DFT results

formula & symmetry & system & functional & remark & result \\
\hline
FeSi-type cobalt monosilicide & - & dilute P solute & DFT-r2SCAN & it replaces Si; with a chemical potential of -0.96 eV for the replaced atom & heat of solution ΔH$_{sol}$ from the pure element -0.42 eV \\
CaF2-type nickel disilicide & - & dilute Sb solute & DFT-r2SCAN & it replaces Si; with a chemical potential of -0.1 eV for the replaced atom & heat of solution ΔH$_{sol}$ from the pure element 1.98 eV \\
GdRu$_2$SiC & Cmcm & dilute Cu solute & DFT-r2SCAN & it replaces Ru; with a chemical potential of -0.44 eV for the replaced atom & heat of solution ΔH$_{sol}$ from the pure element 0.38 eV \\
LaB$_2$C$_2$ & P4/mbm & dilute Hf$_{La}$ & DFT-r2SCAN & with a chemical potential of -1.74 eV for the replaced atom & heat of solution ΔH$_{sol}$ from the pure element 0.84 eV \\
ZrSnTe & P4/nmm & dilute Cu solute & DFT-r2SCAN & it replaces Sn; with a chemical potential of -0.2 eV for the replaced atom & heat of solution ΔH$_{sol}$ from the pure element 0.19 eV \\
Ru$_4$Al$_3$B$_2$ & P4/mmm & dilute Cu solute & DFT-r2SCAN & it replaces Al; with a chemical potential of -1.45 eV for the replaced atom & heat of solution ΔH$_{sol}$ from the pure element 0.31 eV \\
U$_2$Co$_{21}$B$_6$ & Fm-3m & dilute Al solute & DFT-r2SCAN & it replaces Co; with a chemical potential of 0.0 eV for the replaced atom & heat of solution ΔH$_{sol}$ from the pure element -1.04 eV \\
L10 NiPt & P4/mmm & dilute As solute & DFT-r2SCAN & it replaces Ni; with a chemical potential of -0.16 eV for the replaced atom & heat of solution ΔH$_{sol}$ from the pure element 0.02 eV \\
TiCoAs & Pnma & dilute Se solute & DFT-r2SCAN & it replaces As; with a chemical potential of -1.48 eV for the replaced atom & heat of solution ΔH$_{sol}$ from the pure element -0.84 eV \\
IrO$_2$ (iridium(IV) oxide) & P4$_2$/mnm & dilute C$_{O}$ & DFT-r2SCAN & with a chemical potential of -1.42 eV for the replaced atom & heat of solution ΔH$_{sol}$ from the pure element 1.66 eV \\
TiCoSi & Pnma & dilute S solute & DFT-r2SCAN & it replaces Si; with a chemical potential of -1.37 eV for the replaced atom & heat of solution ΔH$_{sol}$ from the pure element -1.93 eV \\
C49-titanium disilicide & - & dilute Al solute & DFT-r2SCAN & it replaces Si; with a chemical potential of -0.05 eV for the replaced atom & heat of solution ΔH$_{sol}$ from the pure element -0.17 eV \\
W (wolfram) & Pm-3n & dilute Zr solute & DFT-r2SCAN & it replaces W & heat of solution ΔH$_{sol}$ from the pure element 0.51 eV; volume change 4.4 Å³ per solute atom \\
HfMn$_6$Sn$_6$ & P6/mmm & dilute In solute & DFT-r2SCAN & it replaces Sn; with a chemical potential of 0.0 eV for the replaced atom & heat of solution ΔH$_{sol}$ from the pure element -0.10 eV \\
TaN (tantalum(III) nitride) & P-62m & dilute In solute & DFT-r2SCAN & it replaces Ta; with a chemical potential of -1.69 eV for the replaced atom & heat of solution ΔH$_{sol}$ from the pure element 2.64 eV \\
CaNi$_4$Sn$_2$ & I4/mcm & dilute Al solute & DFT-r2SCAN & it replaces Sn; with a chemical potential of -0.72 eV for the replaced atom & heat of solution ΔH$_{sol}$ from the pure element -1.04 eV \\